Computed values

compound	symmetry	theory	result
Y2ScNbO7	Cmcm	DFT-PBEsol	cell volume 544.1 Å³; number of formula units Z 4
InGaAl2B2Sb6	C2	DFT-PBEsol	cell volume 618.7 Å³; number of atoms in the cell 24
PdCu2AuSn2	I4mm	LAK	cell volume (12 atoms) 222.0 Å³
L12 TiPd3	Pm-3m	DFT-r2SCAN	cell volume (4 atoms) 59.00 Å³
Pt2NiSi4	R-3m	DFT-PBEsol	cell volume (hexagonal axes) 310.8 Å³; number of atoms in the cell 21
Fe2PdNi2	P4/mbm	DFT-PBEsol	cell volume (Z = 2) 119.0 Å³
MgTe2O5	Pbcn	DFT-r2SCAN	cell volume 466.9 Å³; number of formula units Z 4
InGaO3	R-3	DFT-PBEsol	cell volume (hexagonal axes) 341.7 Å³; number of atoms in the cell 30